First-principles data

Task: estimate the r2SCAN result for cubic perovskite BaMoO3.
Answer: theoretical density 7.01 g/cc, E_compound − E_competing phases -26 meV per atom, cohesive energy 5.87 eV/atom and total DOS at the Fermi energy 0.31 per eV per atom
Experiment gives BaMoO3 (Pm-3m) a density of 7.08 g/cm³ (cubic perovskite, theoretical density).

Q: What does r2SCAN give for MnTi2O5 (space group #15)?
A: The theoretical density is 4.40 g/cc, the E_compound − E_competing phases is 33 meV per atom and the cohesive energy is 6.33 eV/atom.

Task: estimate the r2SCAN result for Cu2GeTeS2 (space group Imm2).
Answer: theoretical density 5.19 g/cc, E_compound − E_competing phases 25 meV per atom and cohesive energy 3.60 eV/atom

Q: What does r2SCAN give for Ti7Mn8ZnH2 (space group #65)?
A: The theoretical density is 5.83 g/cc, the cohesive energy is 3.74 eV/atom and the total DOS at the Fermi energy is 0.83 per eV per atom.

Task: estimate the r2SCAN result for Ni5GeP (space group #123).
Answer: theoretical density 8.36 g/cc, E_compound − E_competing phases -14 meV per atom, cohesive energy 4.76 eV/atom and total DOS at the Fermi energy 0.59 per eV per atom

Task: estimate the r2SCAN+rVV10 result for Sn2ZnCdTe4 (space group P3m1) (1 + 1 superlattice).
Answer: theoretical density 5.538 g/cc, mean NN distance 2.770 angstrom, lattice parameter a 4.331 angstrom, mean separation ⟨d⟩ between zinc and its 4 closest neighbors 2.638 angstrom and mean separation ⟨d⟩ between cadmium and its 4 closest neighbors 2.765 angstrom

Task: estimate the r2SCAN result for Nb4Re (space group #166).
Answer: theoretical density 10.79 g/cc, E_compound − E_competing phases -14 meV per atom, cohesive energy 6.85 eV/atom and total DOS at the Fermi energy 0.75 per eV per atom

Task: estimate the r2SCAN+U result for BaCoInO4 (space group #4).
Answer: theoretical density 6.71 g/cc and E_compound − E_competing phases 52 meV per atom

Q: What does r2SCAN+D3(BJ) give for Bi2Sb2Se3Te3 (space group #160) (R3m atomic arrangement with 20% mixed pairs)?
A: The theoretical density is 6.912 g/cc and the mean NN distance is 2.957 angstrom.

Task: estimate the r2SCAN+rVV10 result for non-crystalline In19.9Sn12.4Ga5.3O62.5 (remark: a learned potential made the glass).
Answer: density (d) 6.551 g/cc, Young's modulus 107.922 GPa, average number of nearest neighbors per cation 5.579, mean bond distance 2.093 angstrom and formation energy -1.796 eV/atom

Task: estimate the r2SCAN+U result for rock-salt MnO (space group #225).
Answer: theoretical density 5.38 g/cc and E_compound − E_competing phases -60 meV per atom
As measured, it has a density of 5.39 g/cm³ (single crystal, 298 K).

Task: estimate the r2SCAN+U result for Y24Cu7FeO48 (space group #2).
Answer: theoretical density 5.48 g/cc and E_compound − E_competing phases 40 meV per atom

Q: What does r2SCAN give for La4Ni13 (space group #166)?
A: The theoretical density is 8.30 g/cc, the E_compound − E_competing phases is 50 meV per atom, the cohesive energy is 4.69 eV/atom and the total DOS at the Fermi energy is 0.66 per eV per atom.

Q: What does r2SCAN give for L11 NiCu (space group R-3m)?
A: The theoretical density is 9.33 g/cc, the E_compound − E_competing phases is 39 meV per atom, the cohesive energy is 4.23 eV/atom and the total DOS at the Fermi energy is 0.58 per eV per atom.

Q: What does PBEsol give for Cd3InS4 (space group I-42m)?
A: The theoretical density is 4.67 g/cc and the total DOS at the Fermi energy is 0.36 per eV per atom.

Q: What does r2SCAN give for KPd2Cu3 (space group #191)?
A: The theoretical density is 7.33 g/cc, the E_compound − E_competing phases is 156 meV per atom, the cohesive energy is 3.40 eV/atom and the total DOS at the Fermi energy is 0.29 per eV per atom.